Q: What does r2SCAN give for GdRuGa₃ (space group Pm-3m, No. 221)?
A: The bulk modulus is 118 GPa.

Q: What does r2SCAN give for HfMoO₄ (space group P2₁/c, No. 14)?
A: The V/N is 11.1 Å³/atom.

Task: estimate the r²SCAN+rVV10 result for LaO(NO3) (space group Pcca).
Answer: second-order elastic constant C11 144 GPa, second-order elastic constant C12 52.6 GPa, second-order elastic constant C13 46.0 GPa, second-order elastic constant C22 66.0 GPa, second-order elastic constant C23 51.6 GPa and second-order elastic constant C33 144 GPa

Task: estimate the r²SCAN+rVV10 result for an indium dopant on a tin site (site 2 of 2) in TiSn₄S₁₀ (space group P-3m1, No. 164) (1 in every 16 substituted).
Answer: largest atomic spin magnetic moment 0.132 μB